1. Cs2Rb2TeSe [P4mm]: r2SCAN+rVV10 electron density of states mass 0.34 m_e, effective density of conduction states at 300 K 4.9e+18 per cm³, distance to the next conduction band 0.63 eV, hole mass 4.3 m_e, hole density of states mass 9.3 m_e, effective density of valence states at 300 K 7.1e+20 per cm³
2. CuHg(SeO3)2 [#14]: HSE06 hybrid DFT calculated least direct gap 3.86 eV
3. beryllium hypophosphite (Be(H2PO2)2) [#92]: r2SCAN+rVV10 powder d 0.00 pm/V, largest d with pump and harmonic polarised alike 0.00 pm/V
4. FeNi2CuN [#123]: r2SCAN meta-GGA nearest neighbours (Ni–N) 1.86 Å, nearest neighbours (Fe–N) 1.88 Å, nearest neighbours (Fe–Cu) 2.63 Å
5. ScPtAl [#62]: r2SCAN meta-GGA width of hyperbolic range 0.00 eV, mean interband ε2 from 800 to 2500 nm 38
6. As2Se2S [C2/m]: r2SCAN+rVV10 elastic constant (C44) 2.8 GPa, elastic constant (C55) 10.3 GPa, elastic constant (C66) 10.5 GPa, elastic constant (C15) -1.5 GPa, elastic constant (C25) -2.9 GPa, elastic constant (C35) -1.2 GPa
7. Ga3Al2P3Sb2 [#44], (001) biaxial strain, ε = -2%: PBE0 calculated smallest direct gap 1.712 eV
8. Sm3NiAlS7 [#173]: r2SCAN meta-GGA electron mass (in the ab plane) 6.5 m_e, electron mass (along c) 4.1 m_e
9. TlMnBr4 [#2]: r2SCAN+U+rVV10 energy above hull 120 meV/atom, density 5.28 g/cm³, formation energy with spin-orbit coupling -0.840 eV/atom
10. FeNiPt2 [P4/mmm]: r2SCAN meta-GGA shear modulus 104 GPa, Young's modulus 271 GPa
11. Pd3Hf deposited on a-ZrO2: r2SCAN meta-GGA (remark: a learned potential made the glass) work function of the parted electrode 4.25 eV, unrelaxed work of separation 1.93 J/m²
12. film of Sc2C(10-10) (P-3m1) on Ru(10-11) (P63/mmc), lattice match 3: r2SCAN+rVV10 work of separation 3.18 J/m², shortest distance across 2.08 Å, contact potential -2.11 eV